Computed values

Q: What does G0W0@HSE06 with spin-orbit coupling give for InSbSn$_{2}$ (Pmmn, orthorhombic) (start: HSE06)?
A: The energy margin of the topological classification (G0W0) is 0.19 eV, the E$_{inv}$ (G0W0, negative for inverted bands) is -0.19 eV and the persistent inversion energy in the single-shot GW approximation is -0.19 eV.

Task: estimate the G0W0@HSE06 with spin-orbit coupling result for Bi$_{3}$SbSe$_{2}$Te$_{4}$ (R-3m, rhombohedral) (start: HSE06).
Answer: energy margin of the topological classification (G0W0) 0.03 eV, E$_{inv}$ (G0W0, negative for inverted bands) -0.03 eV and persistent inversion energy in the single-shot GW approximation -0.03 eV